DFT results

Within DFT (r2SCAN), LaNiIn5 (P4/mmm) is found to have a 400–700 nm absorption cross section per volume of a sphere in water in the small-particle limit of 14 μm²/μm³ and a 700–1350 nm absorption cross section per volume of a sphere in water in the small-particle limit of 4.3 μm²/μm³. Pd3Ag2Se2 (C2/m) was studied in DFT (r2SCAN), where its 400–700 nm absorption cross section per volume of a sphere in water in the small-particle limit equals 21 μm²/μm³ and its 700–1350 nm absorption cross section per volume of a sphere in water in the small-particle limit equals 6.3 μm²/μm³. Within DFT (r2SCAN), Pd8Sb2S (C2/m) is found to have a 400–700 nm absorption cross section per volume of a sphere in water in the small-particle limit of 19 μm²/μm³ and a 700–1350 nm absorption cross section per volume of a sphere in water in the small-particle limit of 5.9 μm²/μm³. Within DFT (r2SCAN), Sr2Pt3InGe4 (P-4m2) is found to have a 400–700 nm absorption cross section per volume of a sphere in water in the small-particle limit of 22 μm²/μm³ and a 700–1350 nm absorption cross section per volume of a sphere in water in the small-particle limit of 7.2 μm²/μm³. Li4CuZnGa2 (P-4m2) was studied in DFT (r2SCAN), where its 400–700 nm absorption cross section per volume of a sphere in water in the small-particle limit equals 41 μm²/μm³ and its 700–1350 nm absorption cross section per volume of a sphere in water in the small-particle limit equals 1.2 μm²/μm³. Within r2SCAN+rVV10, Sn3SbTe4 (I4/mmm) is found to have a 400–700 nm absorption cross section per volume of a sphere in water in the small-particle limit of 8.8 μm²/μm³ and a 700–1350 nm absorption cross section per volume of a sphere in water in the small-particle limit of 2.4 μm²/μm³. Within DFT (r2SCAN), YAu2Ge2 (I4/mmm) is found to have a 400–700 nm absorption cross section per volume of a sphere in water in the small-particle limit of 14 μm²/μm³ and a 700–1350 nm absorption cross section per volume of a sphere in water in the small-particle limit of 6.0 μm²/μm³. TiTa3Cr8 (P3m1) was studied in DFT (r2SCAN), where its 400–700 nm absorption cross section per volume of a sphere in water in the small-particle limit equals 7.8 μm²/μm³ and its 700–1350 nm absorption cross section per volume of a sphere in water in the small-particle limit equals 2.9 μm²/μm³. CaMgCu10 (Pmmm) was studied in DFT (r2SCAN), where its 400–700 nm absorption cross section per volume of a sphere in water in the small-particle limit equals 24 μm²/μm³ and its 700–1350 nm absorption cross section per volume of a sphere in water in the small-particle limit equals 2.9 μm²/μm³. Within DFT (r2SCAN), Sc2PdCuIn4 (Amm2) is found to have a 400–700 nm absorption cross section per volume of a sphere in water in the small-particle limit of 13 μm²/μm³ and a 700–1350 nm absorption cross section per volume of a sphere in water in the small-particle limit of 4.5 μm²/μm³. Within r2SCAN+rVV10, TlS (R-3m) is found to have a 400–700 nm absorption cross section per volume of a sphere in water in the small-particle limit of 11 μm²/μm³ and a 700–1350 nm absorption cross section per volume of a sphere in water in the small-particle limit of 3.3 μm²/μm³. Sr2Pd6InSb (C2/m) was studied in DFT (r2SCAN), where its 400–700 nm absorption cross section per volume of a sphere in water in the small-particle limit equals 20 μm²/μm³ and its 700–1350 nm absorption cross section per volume of a sphere in water in the small-particle limit equals 6.7 μm²/μm³. Within DFT (r2SCAN), Ba2ZnIn3Sn4 (P-4m2) is found to have a 400–700 nm absorption cross section per volume of a sphere in water in the small-particle limit of 12 μm²/μm³ and a 700–1350 nm absorption cross section per volume of a sphere in water in the small-particle limit of 4.5 μm²/μm³. Within DFT (r2SCAN), BaSrPd10 (Pmmm) is found to have a 400–700 nm absorption cross section per volume of a sphere in water in the small-particle limit of 19 μm²/μm³ and a 700–1350 nm absorption cross section per volume of a sphere in water in the small-particle limit of 4.6 μm²/μm³. NbW2Mo (F-43m) was studied in DFT (r2SCAN), where its 400–700 nm absorption cross section per volume of a sphere in water in the small-particle limit equals 11 μm²/μm³ and its 700–1350 nm absorption cross section per volume of a sphere in water in the small-particle limit equals 4.0 μm²/μm³. Within DFT (r2SCAN), Mg6CuAu5 (Cmmm) is found to have a 400–700 nm absorption cross section per volume of a sphere in water in the small-particle limit of 8.2 μm²/μm³ and a 700–1350 nm absorption cross section per volume of a sphere in water in the small-particle limit of 2.2 μm²/μm³. YbH2 (P63/mmc) was studied in DFT (r2SCAN), where its 400–700 nm absorption cross section per volume of a sphere in water in the small-particle limit equals 25 μm²/μm³ and its 700–1350 nm absorption cross section per volume of a sphere in water in the small-particle limit equals 7.6 μm²/μm³. CrCoNiGa (F-43m) was studied in DFT (r2SCAN), where its 400–700 nm absorption cross section per volume of a sphere in water in the small-particle limit equals 12 μm²/μm³ and its 700–1350 nm absorption cross section per volume of a sphere in water in the small-particle limit equals 3.5 μm²/μm³. LaSc2Rh (P4/mmm) was studied in DFT (r2SCAN), where its 400–700 nm absorption cross section per volume of a sphere in water in the small-particle limit equals 22 μm²/μm³ and its 700–1350 nm absorption cross section per volume of a sphere in water in the small-particle limit equals 5.4 μm²/μm³. Within DFT (r2SCAN), Ra2ScIrO6 (Fm-3m) is found to have a 400–700 nm absorption cross section per volume of a sphere in water in the small-particle limit of 11 μm²/μm³ and a 700–1350 nm absorption cross section per volume of a sphere in water in the small-particle limit of 1.1 μm²/μm³. Within DFT (r2SCAN), Sc4Pd2InGa (R-3m) is found to have a 400–700 nm absorption cross section per volume of a sphere in water in the small-particle limit of 18 μm²/μm³ and a 700–1350 nm absorption cross section per volume of a sphere in water in the small-particle limit of 12 μm²/μm³. Ti3RhAl2N (Fd-3m) was studied in DFT (r2SCAN), where its 400–700 nm absorption cross section per volume of a sphere in water in the small-particle limit equals 18 μm²/μm³ and its 700–1350 nm absorption cross section per volume of a sphere in water in the small-particle limit equals 5.2 μm²/μm³. Within DFT (r2SCAN), Na2RhP2 (P4/mbm) is found to have a 400–700 nm absorption cross section per volume of a sphere in water in the small-particle limit of 7.7 μm²/μm³ and a 700–1350 nm absorption cross section per volume of a sphere in water in the small-particle limit of 8.7 μm²/μm³. Ba2InGa2As4 (C2/m) was studied in r2SCAN+rVV10, where its 400–700 nm absorption cross section per volume of a sphere in water in the small-particle limit equals 7.7 μm²/μm³ and its 700–1350 nm absorption cross section per volume of a sphere in water in the small-particle limit equals 5.7 μm²/μm³. Within DFT (r2SCAN), Ca5LaS6 (C2/m) is found to have a 400–700 nm absorption cross section per volume of a sphere in water in the small-particle limit of 1.1 μm²/μm³ and a 700–1350 nm absorption cross section per volume of a sphere in water in the small-particle limit of 19 μm²/μm³. Y2Sc (R3m) was studied in DFT (r2SCAN), where its 400–700 nm absorption cross section per volume of a sphere in water in the small-particle limit equals 20 μm²/μm³ and its 700–1350 nm absorption cross section per volume of a sphere in water in the small-particle limit equals 5.2 μm²/μm³. Within r2SCAN+rVV10, Sr2Ge2Sb (P4/mbm) is found to have a 400–700 nm absorption cross section per volume of a sphere in water in the small-particle limit of 16 μm²/μm³ and a 700–1350 nm absorption cross section per volume of a sphere in water in the small-particle limit of 8.0 μm²/μm³. YCoBN (P4/nmm) was studied in DFT (r2SCAN), where its 400–700 nm absorption cross section per volume of a sphere in water in the small-particle limit equals 19 μm²/μm³ and its 700–1350 nm absorption cross section per volume of a sphere in water in the small-particle limit equals 6.4 μm²/μm³. Within DFT (r2SCAN), LaRu2SiAs (I4mm) is found to have a 400–700 nm absorption cross section per volume of a sphere in water in the small-particle limit of 14 μm²/μm³ and a 700–1350 nm absorption cross section per volume of a sphere in water in the small-particle limit of 7.6 μm²/μm³. BaPd6Ga4 (P-6m2) was studied in DFT (r2SCAN), where its 400–700 nm absorption cross section per volume of a sphere in water in the small-particle limit equals 18 μm²/μm³ and its 700–1350 nm absorption cross section per volume of a sphere in water in the small-particle limit equals 5.0 μm²/μm³. Within DFT (r2SCAN), Cu2Al (P-3m1) is found to have a 400–700 nm absorption cross section per volume of a sphere in water in the small-particle limit of 17 μm²/μm³ and a 700–1350 nm absorption cross section per volume of a sphere in water in the small-particle limit of 4.4 μm²/μm³. Within DFT (r2SCAN), Mg13Ga3 (Amm2) is found to have a 400–700 nm absorption cross section per volume of a sphere in water in the small-particle limit of 5.9 μm²/μm³ and a 700–1350 nm absorption cross section per volume of a sphere in water in the small-particle limit of 1.5 μm²/μm³.